Compound, Symmetry, Method, Result
C6H8Cl4N4Pt, C2/c, r2SCAN+rVV10, mean Bader basin volume V_Bader of Pt 13.6 Å^3; mean Bader basin volume V_Bader of C 10.3 Å^3; mean Bader basin volume V_Bader of N 12.2 Å^3; mean Bader basin volume V_Bader of H 5.2 Å^3; mean Bader basin volume V_Bader of Cl 30.2 Å^3
matlockite-type BaClF, #129, r²SCAN, mean Bader basin volume V_Bader of Ba 24.4 Å^3; mean Bader basin volume V_Bader of Cl 31.6 Å^3; mean Bader basin volume V_Bader of F 14.3 Å^3
ZnPtF₆, #148, r²SCAN, mean Bader basin volume V_Bader of Zn 8.4 Å^3; mean Bader basin volume V_Bader of Pt 12.1 Å^3; mean Bader basin volume V_Bader of F 13.0 Å^3
NbPd₆Bi, #123, r²SCAN, mean Bader basin volume V_Bader of Nb 12.7 Å^3; mean Bader basin volume V_Bader of Pd 16.4 Å^3; mean Bader basin volume V_Bader of Bi 19.8 Å^3
Ca₃In₃Al, #12, r²SCAN, mean Bader basin volume V_Bader of Ca 16.5 Å^3; mean Bader basin volume V_Bader of In 42.0 Å^3; mean Bader basin volume V_Bader of Al 23.9 Å^3
Sc₄MgCu₅, #123, r²SCAN, mean Bader basin volume V_Bader of Sc 11.5 Å^3; mean Bader basin volume V_Bader of Mg 6.3 Å^3; mean Bader basin volume V_Bader of Cu 22.9 Å^3
BaP₂, #14, r2SCAN+rVV10, mean Bader basin volume V_Bader of Ba 27.1 Å^3; mean Bader basin volume V_Bader of P 26.4 Å^3
Ba₃Pd₇Pt₂, #166, r²SCAN, mean Bader basin volume V_Bader of Ba 23.3 Å^3; mean Bader basin volume V_Bader of Pd 19.5 Å^3; mean Bader basin volume V_Bader of Pt 19.9 Å^3
ScRh₆P₄, #174, r²SCAN, mean Bader basin volume V_Bader of Sc 10.5 Å^3; mean Bader basin volume V_Bader of Rh 15.0 Å^3; mean Bader basin volume V_Bader of P 13.4 Å^3
Er₂Ti₂O₇ pyrochlore, -, r²SCAN, mean Bader basin volume V_Bader of Er 12.4 Å^3; mean Bader basin volume V_Bader of Ti 6.8 Å^3; mean Bader basin volume V_Bader of O 12.5 Å^3
Ta₂WTe₆, #12, r2SCAN+rVV10, mean Bader basin volume V_Bader of Ta 15.0 Å^3; mean Bader basin volume V_Bader of W 17.8 Å^3; mean Bader basin volume V_Bader of Te 32.4 Å^3
Tl₄P₂O₇, #15, r²SCAN, mean Bader basin volume V_Bader of Tl 32.6 Å^3; mean Bader basin volume V_Bader of P 3.0 Å^3; mean Bader basin volume V_Bader of O 16.0 Å^3
Co₄PdPt₄, #139, r²SCAN, mean Bader basin volume V_Bader of Co 10.3 Å^3; mean Bader basin volume V_Bader of Pd 14.2 Å^3; mean Bader basin volume V_Bader of Pt 16.5 Å^3
Cs3AcBi2Se6, C2/m, r2SCAN+rVV10, mean Bader basin volume V_Bader of Cs 38.6 Å^3; mean Bader basin volume V_Bader of Bi 24.6 Å^3; mean Bader basin volume V_Bader of Ac 26.2 Å^3; mean Bader basin volume V_Bader of Se 38.2 Å^3
PtZn2, Immm, r²SCAN, mean Bader basin volume V_Bader of Pt 19.4 Å^3; mean Bader basin volume V_Bader of Zn 11.4 Å^3
Ba₂CaO₂F₂, #139, r²SCAN, mean Bader basin volume V_Bader of Ba 26.3 Å^3; mean Bader basin volume V_Bader of Ca 10.8 Å^3; mean Bader basin volume V_Bader of O 15.4 Å^3; mean Bader basin volume V_Bader of F 18.6 Å^3
Ba2Pd4GaSn3, P-4m2, r²SCAN, mean Bader basin volume V_Bader of Ba 26.0 Å^3; mean Bader basin volume V_Bader of Pd 23.8 Å^3; mean Bader basin volume V_Bader of Ga 19.2 Å^3; mean Bader basin volume V_Bader of Sn 23.9 Å^3
Na4Y3BiO8, R-3m, r²SCAN, mean Bader basin volume V_Bader of Na 8.5 Å^3; mean Bader basin volume V_Bader of Y 12.5 Å^3; mean Bader basin volume V_Bader of Bi 18.1 Å^3; mean Bader basin volume V_Bader of O 16.9 Å^3
RuRhIn2, Fm-3m, r²SCAN, mean Bader basin volume V_Bader of Ru 18.0 Å^3; mean Bader basin volume V_Bader of Rh 17.9 Å^3; mean Bader basin volume V_Bader of In 14.8 Å^3
Mg₈IrZn₂, #44, r²SCAN, mean Bader basin volume V_Bader of Mg 8.1 Å^3; mean Bader basin volume V_Bader of Ir 56.6 Å^3; mean Bader basin volume V_Bader of Zn 45.4 Å^3
Ce4PaO10, I4/mmm, r²SCAN, mean Bader basin volume V_Bader of Ce 15.3 Å^3; mean Bader basin volume V_Bader of Pa 15.2 Å^3; mean Bader basin volume V_Bader of O 12.6 Å^3
Y2SnF8, C2/m, r²SCAN, mean Bader basin volume V_Bader of Y 11.6 Å^3; mean Bader basin volume V_Bader of Sn 18.6 Å^3; mean Bader basin volume V_Bader of F 13.0 Å^3
Sc₆Co₂Zn, #71, r²SCAN, mean Bader basin volume V_Bader of Sc 14.7 Å^3; mean Bader basin volume V_Bader of Co 26.4 Å^3; mean Bader basin volume V_Bader of Zn 33.0 Å^3
La₈Rh₃Ir, #8, r²SCAN, mean Bader basin volume V_Bader of La 32.7 Å^3; mean Bader basin volume V_Bader of Rh 29.2 Å^3; mean Bader basin volume V_Bader of Ir 31.7 Å^3